First-principles data

We ran r2SCAN+rVV10 on the interface between Ti(0001) and K-terminated KMgF3(001) (remark: the interface didn't stay intact; this method failed a lab check: a work of adhesion's change between two substrates) and found that its interfacial work of separation is 0.44 J m⁻², its W_ad (capped at 2γ_metal) is 0.44 J m⁻² and its Young contact angle θ_Y is 145 deg.
We ran r2SCAN+rVV10 on Si(100) grown on BeAl2O4(101) and found that its interfacial work of separation is 1.52 J m⁻², its minimum interfacial distance is 1.72 angstrom and its potential step due to the interface dipole is 1.41 eV.
We ran r2SCAN+rVV10 on δ-NbN(100) grown on SnO2(100) (remark: this method failed a lab check: work of separation) and found that its interfacial work of separation is 2.69 J m⁻².
We ran r2SCAN+rVV10 on the interface between Pb(001) and AlF3(11−20) (remark: this method failed a lab check: a work of adhesion's change between two substrates) and found that its interfacial work of separation is 0.210 J m⁻², its W_ad (capped at 2γ_metal) is 0.208 J m⁻² and its Young contact angle θ_Y is 124 deg.